First-principles data

Crystal	Symmetry	System	Method	Remark	Result	expt.
CoNiY<sub>2</sub>Zn	Imm2	-	r2SCAN meta-GGA	-	modulus of rigidity 34.6 GPa; Young modulus 91.7 GPa; Poisson ratio (ν) 0.33; calculated density 6.51 g/cc; bulk modulus B 87.6 GPa; A<sub>U</sub> 0.22	-
Co<sub>9</sub>Nb<sub>6</sub>Sb<sub>8</sub>	F-43m	double counting: fixed, bands: pbesol, kelvin: 600	PBEsol+DMFT at 600 K with a fixed double counting	-	relative DMFT spectral weight of the magnetic ions at the poorer gap edge (taken as 0 for no gap or a gap set by a wide band) 0.00 %	-
TiW	Cmm2	fixed WMo cell	r2SCAN meta-GGA	-	mean NN distance 2.710 Å; mean distance between the titanium site and the 8 closest atoms 2.752 Å	-
CrCuO<sub>8</sub>P<sub>2</sub>	P2<sub>1</sub>/m	-	r²SCAN+U	may be too low, without LO-TO splitting	ω<sub>max</sub> 1134 cm⁻¹	-
BaSrO2	R-3m	holes	HSE06 + SOC	-	Seebeck coefficient (1e+18 cm⁻³ doping, 900 K) 929 μV K⁻¹; Seebeck coefficient (1e+19 cm⁻³ doping, 900 K) 731 μV K⁻¹; Seebeck coefficient (1e+20 cm⁻³ doping, 900 K) 533 μV K⁻¹; Seebeck coefficient (1e+21 cm⁻³ doping, 900 K) 337 μV K⁻¹	-
PtRe/a-ZrO<sub>2</sub> interface	-	-	r2SCAN meta-GGA	a learned potential made the glass; this method failed a lab check: effective work function on HfO₂	eWF 4.601 eV	-
hexagonal Ru(10-11) deposited on cubic LaSn<sub>3</sub>(110)	-	-	r²SCAN+rVV10	-	work of interfacial separation 3.14 J m-2; minimum interfacial distance 2.60 Å; contact potential difference Φ(Ru) − Φ(LaSn<sub>3</sub>) 0.72 eV	-
LuCoO3 perovskite	Pnma	-	HSE06 hybrid DFT	-	calculated VBM–CBM gap 3.16 eV	-
Sn<sub>3</sub>Ti<sub>2</sub>Zr<sub>3</sub>	P6<sub>3</sub>/mcm	-	r2SCAN meta-GGA	-	electric field gradient (EFG) V<sub>zz</sub> at zirconium nuclei -3.57 ×10²¹ V/m²; zirconium electric field gradient (EFG) asymmetry parameter 0.83; Zr NQCC (absolute value) 15.2 MHz; highest ν<sub>NQR</sub>(Zr) 4.13 MHz; electric field gradient (EFG) V<sub>zz</sub> at titanium nuclei -2.57 ×10²¹ V/m²; titanium electric field gradient (EFG) asymmetry parameter 0.00	-
Fe<sub>9</sub>NbSc<sub>2</sub>	R-3m	-	r2SCAN meta-GGA	-	Nb NQCC (absolute value) 62.8 MHz; highest ν<sub>NQR</sub>(Nb) 10.5 MHz	-
BaO<sub>8</sub>SeV<sub>2</sub>	Pnma	-	r2SCAN meta-GGA	-	ΔE<sub>f</sub> -2.33 eV/atom	-
Au<sub>2</sub>HfIn<sub>3</sub>IrZr<sub>2</sub>	Amm2	-	r2SCAN meta-GGA	-	Au 5d orbital occupancy per atom 9.4; occupied Au 5d band center relative to the Fermi level -5.38 eV; In 5s orbital occupancy per atom 1.1; occupied In 5s band center relative to the Fermi level -6.39 eV; In 5p orbital occupancy per atom 2.5; occupied In 5p band center relative to the Fermi level -3.14 eV	-
Fr2Ga2SeS3	P1	-	r²SCAN+rVV10	-	density of states effective mass for electrons 0.48 mₑ; N<sub>C</sub> (300 K) 8.3e+18 cm⁻³; CB1–CB2 separation 0.34 eV; effective hole mass 2.8 mₑ; valence band DOS mass 3.9 mₑ; effective DOS N<sub>v</sub> (T = 300 K) 1.9e+20 cm⁻³	-
H-terminated diamond(001)–TiC interface	-	-	r²SCAN with HSE06 band edges	this method failed its lab check	electron injection barrier 4.92 eV; hole injection barrier 0.38 eV	-
Mn4H7	P21/m	temperature: 300, grain: 20	r²SCAN+rVV10	-	four-phonon contribution to the total scattering rate of heat-carrying phonons at 300 K (BTE, r2SCAN) 11.0 %; phonon mean free path at 50% cumulative lattice thermal conductivity at 300 K (BTE, r2SCAN) 33.8 nm	-
hübnerite (manganese tungstate)	-	at T = 600 K	r²SCAN+U	-	median group velocity of heat-carrying phonons along the direction of highest thermal conductivity 2.0 km s⁻¹; median τ<sub>ph</sub> (heat carriers, highest-κ direction) 3.0 ps	-
BBiS<sub>4</sub>Sn	P2<sub>1</sub>	-	r²SCAN+rVV10	-	d<sub>NN</sub>(B–S) 1.80 Å; d<sub>NN</sub>(Bi–S) 2.60 Å; d<sub>NN</sub>(Sn–S) 2.67 Å	-
NaCl-type gadolinium monotelluride	-	-	r²SCAN+rVV10	-	ω<sub>max</sub> 155 cm⁻¹; average phonon frequency 101 cm⁻¹; T<sub>D</sub> derived from the average phonon frequency 194 K; largest gap in the phonon spectrum 30 cm⁻¹; zero-point vibrational energy 18.8 meV per atom; heat capacity per unit mass at constant volume and 298 K 0.171 J g⁻¹ K⁻¹	-
AsCdP	I2<sub>1</sub>2<sub>1</sub>2<sub>1</sub>	-	HSE06 hybrid DFT	-	calculated VBM–CBM gap 1.17 eV	-
O<sub>9</sub>SnSr<sub>3</sub>Ti<sub>2</sub>	P-3m1	-	evGW@r²SCAN	-	calculated VBM–CBM gap 5.38 eV	-
Ti2CoIrAs2	Pm	-	r2SCAN meta-GGA	-	hull distance 27 meV per atom; energy of cohesion 5.38 eV/atom; calculated density 8.70 g/cc; SOC-corrected formation energy -0.881 eV/atom	-
rock-salt barium telluride	Fm-3m	-	r²SCAN+rVV10	-	average partial charge on barium by Bader partitioning 1.42 e; average partial charge on tellurium by Bader partitioning -1.42 e	-
monoclinic B2S3	P21/c	-	optB88-vdW	-	ΔE<sub>f</sub> -0.47 eV/atom	formation enthalpy -252.3 kJ/mol (monoclinic, 298 K)
GaNi<sub>6</sub>Y<sub>2</sub>	C2/m	-	r2SCAN meta-GGA	-	ρλ figure of merit along the worst transport axis 22.4 ×10⁻¹⁶ Ω m²	-